| Compound | Symmetry | Functional | Small-sphere absorption in water over the 400–700 nm range [μm²/μm³] | Small-sphere absorption in water over the 700–1350 nm range [μm²/μm³] |
|---|---|---|---|---|
| CrMnIrAl | F-43m, #216 | r2SCAN | 12 | 4.3 |
| CaCuAs2 | Pnma, #62 | r2SCAN | 12 | 12 |
| AgZn8 | C2/m, #12 | r2SCAN | 5.9 | 2.8 |
| CaCu4Sn2 | I4/mcm | r2SCAN | 14 | 7.4 |
| YScAgZn | F-43m, #216 | r2SCAN | 23 | 8.8 |
| Y3CuAl5 | P-62m, #189 | r2SCAN | 14 | 4.6 |
| CuAl | P-6m2, #187 | r2SCAN | 8.8 | 2.9 |
| Sc4RhPd3 | P4/mmm | r2SCAN | 29 | 6.9 |
| Ca4Rh7Bi6 | Im-3m, #229 | r2SCAN | 22 | 5.4 |
| Zr6Ni2N | C2/m, #12 | r2SCAN | 16 | 4.6 |
| Ti2Rh2Zn3 | C2/m, #12 | r2SCAN | 13 | 4.6 |
| BaPt2BiSb | P21/m | r2SCAN+rVV10 | 21 | 7.3 |
| Ba2Pd6AuB | R-3m, #166 | r2SCAN | 20 | 5.3 |
| HfTi2Ir3 | P4/mmm, #123 | r2SCAN | 9.3 | 4.8 |
| SrHg2Sn2 | C2/m, #12 | r2SCAN | 12 | 3.6 |
| Ta3Cr | Immm | r2SCAN | 12 | 4.8 |